Q: What does r²SCAN give for ZrNbGa2Al4 (P4mm, #99)?
A: The unit-cell volume is 131.7 Å³ and the number of atoms in the cell is 8.

Q: What does r²SCAN give for Nb6O (P4_2/mnm, #136)?
A: The unit-cell volume is 232.3 Å³ and the number of formula units Z is 2.

Task: estimate the r²SCAN result for Sc2MoB6 (R-3m).
Answer: unit-cell volume (hexagonal axes, 27 atoms) 251.4 Å³ and volume per atom 9.310 Å³

Q: What does PET-OMat-S (machine-learned potential) give for MnMgC2O6 (R-3)?
A: The unit-cell volume (hexagonal axes, Z = 3) is 305.8 Å³ and the volume per atom is 10.19 Å³.